DFT results

DFT (r2SCAN) predicts that tetragonal TaGeSi [P4/nmm, tetragonal] has a volume of the unit cell (6 atoms) of 91.84 Å³.
DFT (PBE) predicts that hexagonal NbZrN$_2$ [P$\bar{6}$m2, hexagonal] has a unit cell volume (Z = 1) of 45.44 Å³.
optB86b-vdW predicts that CrB-type SrSi [Cmcm, orthorhombic] has a unit-cell volume of 217.0 Å³ and a number of atoms in the cell of 8.
DFT (PBEsol) gives tetragonal SrNi$_2$GeAs [I4mm, tetragonal] a cell volume (Z = 2) of 171.6 Å³.
DFT (PBEsol) predicts that orthorhombic RbNa$_2$AuO$_2$ [Pnnm, orthorhombic] has a volume of the conventional unit cell (12 atoms) of 225.6 Å³ and a volume per atom of 18.80 Å³.
MACE-MPA-0+D3(BJ) (machine-learned potential) predicts that LaAlO3 [I4/mcm] has a volume of the conventional unit cell of 218.7 Å³ and a number of atoms in the cell of 20.
DFT-LDA gives tetragonal AgCuSn$_4$ [P4/mmm, tetragonal] a volume of the conventional unit cell of 136.4 Å³, a number of atoms in the cell of 6 and a volume per atom of 22.73 Å³.
DFT (PBEsol) predicts that monoclinic ZrSnO$_4$ [P2/c, monoclinic] has a conventional cell volume of 146.0 Å³ and a number of formula units Z of 2.
CHGNet 0.3.0 (machine-learned potential) predicts that Sr3PBi [Pm-3m] has a unit cell volume (5 atoms) of 191.5 Å³.
DFT (r2SCAN) gives cubic TaNb [Pm$\bar{3}$m, cubic] a cell volume V of 36.02 Å³, a number of formula units Z of 1 and a volume per atom of 18.01 Å³.
DFT (r2SCAN) predicts that orthorhombic MnAl$_6$ has a cell volume (Z = 4) of 417.2 Å³ and a volume per atom of 14.90 Å³.
r2SCAN+rVV10 gives monoclinic HgCd$_4$Ga$_2$Se$_8$ [P2, monoclinic] a cell volume of 407.7 Å³ and a number of formula units Z of 1.
DFT (PBEsol) gives Y5Pd4In [P4/mmm] a unit cell volume (10 atoms) of 217.1 Å³.
PET-OMat-S (machine-learned potential) predicts that tetragonal MnZn$_3$ [P4/mmm, tetragonal] (remark: doubtful) has a unit cell volume (4 atoms) of 51.74 Å³.
DFT (PBEsol) predicts that Sr2CoPd3Ga4 [P-4m2] (remark: doubtful: it relaxed to a cell whose proportions differ from the given one's by over 8%) has a unit cell volume of 189.6 Å³, a number of formula units Z of 1 and a volume per atom of 18.96 Å³.
DFT (PBEsol) predicts that tetragonal LaOs$_2$Zn$_2$C [P4/mmm, tetragonal] has a unit cell volume (6 atoms) of 93.58 Å³.
mBEEF predicts that orthorhombic CdBe$_3$SeTe$_3$ [Amm2, orthorhombic] has a unit-cell volume (Z = 2) of 383.6 Å³ and a volume per atom of 23.97 Å³.
AM05 gives In2PAs [P3m1] a conventional cell volume of 107.7 Å³, a number of atoms in the cell of 4 and a volume per atom of 26.92 Å³.
r2SCAN+U predicts that orthorhombic CuFeO$_2$ [Pna2$_1$, orthorhombic] has a unit-cell volume (Z = 4) of 190.6 Å³.
hybrid DFT (HSE06) predicts that Na2Sr(O2)2 [C2/m] has a unit cell volume (Z = 2) of 190.5 Å³ and a volume per atom of 13.61 Å³.
PBE+U predicts that orthorhombic CsAgCrF₆ [Imma, No. 74] has a unit-cell volume (Z = 4) of 639.0 Å³.
PET-MAD-S 1.6 (machine-learned potential) gives monoclinic ZnSbTe$_2$Cl [C2/m, monoclinic] a volume of the unit cell of 586.0 Å³ and a number of atoms in the cell of 20.
r2SCAN+rVV10 predicts that monoclinic Sn$_3$Se$_2$Br$_2$ [C2/m, monoclinic] has a volume of the unit cell (Z = 2) of 417.6 Å³.
r2SCAN-L gives CaGa2SiN4 [I-42m] a unit cell volume (Z = 2) of 188.0 Å³.
DFT (r2SCAN) gives trigonal SrHo$_2$Te$_3$ [P$\bar{3}$m1, trigonal] a cell volume of 186.4 Å³ and a number of atoms in the cell of 6.
r2SCAN+U predicts that trigonal MgCoO$_2$ [P3m1, trigonal] has a unit cell volume of 47.52 Å³ and a number of atoms in the cell of 4.
SevenNet-0 (machine-learned potential) predicts that rhombohedral K$_2$O$_6$BrCl [R3m, rhombohedral] has a unit cell volume (hexagonal axes) of 557.5 Å³ and a number of formula units Z of 3.
DFT (PBEsol) predicts that L12 Fe$_3$Pt has a unit cell volume (Z = 1) of 49.52 Å³.
hybrid DFT (HSE06) predicts that In4AlN2As3 [R3m] has a unit-cell volume (hexagonal axes) of 648.7 Å³ and a number of formula units Z of 3.
DFT (r2SCAN) gives orthorhombic Pd$_8$AuSi$_2$ [Immm, orthorhombic] a unit cell volume of 327.4 Å³, a number of atoms in the cell of 22 and a volume per atom of 14.88 Å³.
r2SCANh predicts that monoclinic Rb$_2$Ti$_4$O$_9$ [C2/m, monoclinic] has a unit-cell volume (60 atoms) of 832.2 Å³.
DFT (r2SCAN) gives Mg3Pd2In2 [R-3m] a conventional cell volume (hexagonal axes) of 402.8 Å³ and a number of atoms in the cell of 21.